When GaCoTeO₆ in P4₂nm is calculated with r2SCAN+U, the density is 6.52 g/cm³ and the formation energy with spin-orbit coupling is -1.467 eV/atom.
We ran r2SCAN+rVV10 on the copper molybdenum telluride Cu₂MoTe₅ in P6̄m2 and found that its density is 7.26 g/cm³, its energy above competing phases is 143 meV/atom, its cohesive energy is 3.35 eV/atom and its states at Fermi level is 0.77 per eV per atom.
When BaSrRh4Sn2 in P-6m2 is calculated with DFT (r2SCAN), the density is 7.44 g/cm³.
When the lithium molybdenum nitride LiMoN₂ in R3m is calculated with DFT (r2SCAN), the density is 5.65 g/cm³, the cohesive energy is 4.82 eV/atom and the states at Fermi level is 0.59 per eV per atom.
When amorphous Ge26Se56Te18 is calculated with r2SCAN+rVV10 (remark: a learned potential made the glass), the density is 4.45 g/cm³.
We ran DFT (r2SCAN) on Ga8Bi4As3Sb in P3m1 and found that its density is 6.439 g/cm³, its mean distance to the nearest neighbour is 2.583 Å, its lattice constant a is 4.282 Å, its lattice constant c is 28.26 Å and its mean distance from the Bi site to its 4 nearest neighbours is 2.697 Å.
When TbMo6S8 in R-3 is calculated with DFT (r2SCAN), the density is 6.03 g/cm³, the energy above competing phases is -32 meV/atom and the states at Fermi level is 0.37 per eV per atom.
We ran r2SCAN+rVV10 on C₁₂H₂₂Au₂Cl₆F₄P₂ in C2/m and found that its density is 2.61 g/cm³.
We ran DFT (PBEsol) on Nb₃SiC₃ in P6₃/mmc and found that its density is 6.96 g/cm³, its energy above competing phases is 125 meV/atom and its states at Fermi level is 0.39 per eV per atom.
We ran r2SCAN+rVV10 on Ga₂ZnSiS₆ in C2 and found that its density is 3.39 g/cm³, its energy above competing phases is 20 meV/atom and its cohesive energy is 3.93 eV/atom.
When ZnB2SiO6 in R-3 is calculated with hybrid DFT (HSE06), the density is 4.250 g/cm³, the mean distance to the nearest neighbour is 1.491 Å, the lattice constant a is 4.495 Å, the lattice constant c is 14.14 Å and the mean distance from the Zn site to its 6 nearest neighbours is 2.143 Å.
When VO₂F in P2₁/c is calculated with DFT (r2SCAN), the density is 3.67 g/cm³ and the cohesive energy is 5.43 eV/atom.
We ran r2SCAN+rVV10 on amorphous As₃₄Ge₂₉S₃₇ (remark: a learned potential made the glass) and found that its density is 3.82 g/cm³.
When the calcium iron boride Ca₂Fe₅B₄ in Fmmm is calculated with DFT (r2SCAN), the density is 5.04 g/cm³.
We ran DFT (r2SCAN) on the V-Rh compound VRh in Cmmm and found that its density is 9.45 g/cm³ and its cohesive energy is 5.49 eV/atom.
We ran DFT (PBEsol) on Mn3Pb in P63/mmc and found that its density is 11.01 g/cm³, its lattice constant a is 5.516 Å, its lattice constant c is 4.259 Å and its mean distance from the Pb site to its 12 nearest neighbours is 2.781 Å.
When the Sr-Cu-Bi compound SrCuBi in P6₃/mmc is calculated with r2SCAN+rVV10, the density is 7.34 g/cm³, the energy above competing phases is 40 meV/atom, the cohesive energy is 3.51 eV/atom and the states at Fermi level is 0.01 per eV per atom.
When amorphous Hf₀.₈₄La₀.₁₆OxNy (N/(N+O) = 0.49) is calculated with r2SCAN+rVV10 (remark: a learned potential made the glass), the density is 9.264 g/cm³, the Young's modulus is 137.893 GPa, the mean coordination of the cations is 5.921, the mean bond length is 2.209 Å and the formation energy is -2.707 eV/atom.
When half-Heusler PdScSb is calculated with DFT (r2SCAN), the density is 7.12 g/cm³, the energy above competing phases is -202 meV/atom and the cohesive energy is 4.70 eV/atom.
When the scandium tantalum carbide ScTa₄C₅ in I4/m is calculated with DFT (r2SCAN), the density is 12.25 g/cm³, the energy above competing phases is 0 meV/atom, the cohesive energy is 8.15 eV/atom and the states at Fermi level is 0.24 per eV per atom.
When AgLaSb₂O₅ in P422 is calculated with r2SCAN+rVV10, the density is 5.85 g/cm³, the energy above competing phases is 210 meV/atom and the cohesive energy is 4.86 eV/atom.
When the bismuth iron oxide BiFe₂O₅ in Pbam is calculated with r2SCAN+U, the density is 6.93 g/cm³, the energy above competing phases is 47 meV/atom and the states at Fermi level is 0.14 per eV per atom.
We ran DFT (r2SCAN) on Cr7N in P4/nmm and found that its density is 6.55 g/cm³, its energy above competing phases is 9 meV/atom, its cohesive energy is 3.86 eV/atom and its states at Fermi level is 0.09 per eV per atom.
We ran DFT (r2SCAN) on Ga₅NP₃As in Imm2 and found that its density is 4.728 g/cm³, its mean distance to the nearest neighbour is 2.272 Å, its lattice constant a is 3.768 Å, its lattice constant b is 3.768 Å, its lattice constant c is 26.25 Å and its mean distance from the Ga site to its 4 nearest neighbours is 2.302 Å.
When amorphous Si₀.₅₅Sr₀.₃₈Al₀.₀₇OxNy (N/(N+O) = 0.48) is calculated with r2SCAN+rVV10 (remark: a learned potential made the glass), the density is 3.572 g/cm³, the Young's modulus is 91.110 GPa, the mean coordination of the cations is 4.936, the mean bond length is 2.172 Å and the formation energy is -2.223 eV/atom.
When Ba4As2Te in I-42d is calculated with r2SCAN+rVV10, the density is 5.35 g/cm³, the energy above competing phases is -43 meV/atom and the cohesive energy is 4.12 eV/atom.
When the sodium gold arsenide Na₂AuAs in Cmcm is calculated with DFT (r2SCAN), the density is 5.88 g/cm³, the energy above competing phases is -76 meV/atom and the cohesive energy is 2.70 eV/atom.
We ran DFT (r2SCAN) on V₃Nb₅Ba₂O₁₁N in Amm2 and found that its density is 6.62 g/cm³, its energy above competing phases is 49 meV/atom, its cohesive energy is 6.47 eV/atom and its states at Fermi level is 0.26 per eV per atom.
When Pt2Se in P21/m is calculated with r2SCAN+rVV10, the density is 14.22 g/cm³, the energy above competing phases is 91 meV/atom, the cohesive energy is 5.16 eV/atom and the states at Fermi level is 0.88 per eV per atom.
When SnCuCa₂GeAs in P2₁/m is calculated with DFT (r2SCAN), the density is 4.57 g/cm³, the energy above competing phases is 122 meV/atom, the cohesive energy is 3.64 eV/atom and the states at Fermi level is 0.11 per eV per atom.
When Li5Mg5Ga2 in C2/m is calculated with DFT (r2SCAN), the density is 2.19 g/cm³, the energy above competing phases is 46 meV/atom, the cohesive energy is 1.98 eV/atom and the states at Fermi level is 0.27 per eV per atom.
We ran DFT (r2SCAN) on ScSb₂Se₃SBr in Cm and found that its density is 4.920 g/cm³, its mean distance to the nearest neighbour is 2.712 Å, its lattice constant a is 13.06 Å, its lattice constant b is 3.854 Å, its lattice constant c is 9.804 Å and its β of the conventional cell is 119.3 °.